Computed values

Within r2SCAN+rVV10, Sr3GaP3 (Cmce) (at 600 K) is found to have a median free path (heat carriers) of 26 nm, a median speed (heat carriers) of 2.5 km/s and a median lifetime (heat carriers) of 8.7 ps.

Sr5Ag2Au (I4/mcm) was studied in r2SCAN, where its elastic constant (C11) equals 44.0 GPa, its elastic constant (C12) equals 18.1 GPa, its elastic constant (C13) equals 21.0 GPa, its elastic constant (C33) equals 34.6 GPa, its elastic constant (C44) equals 10.2 GPa and its elastic constant (C66) equals 12.3 GPa.